Simulation summary

We ran r2SCAN+rVV10 on C18H32CuN2O8P2 (space group No. 2) and found that its gap slope with pressure is -57.9 meV/GPa, its calculated gap slope with log volume is 0.91 eV, its calculated least direct gap slope with log volume is 0.98 eV and its hydrostatic bulk modulus is 15.7 GPa.
We ran PET-OMAD-S (machine-learned potential) on Ti4TaV3C4 (space group No. 160) (remark: doubtful: the cell is unstable against strain in DFT) and found that its elastic constant C44 is 41.14 GPa, its Poisson's ratio (Hill average) is 0.406, its longitudinal speed of sound in a polycrystal is 5.742 km/s, its transverse speed of sound in a polycrystal is 2.282 km/s and its elastic Debye temperature is 334.4 K.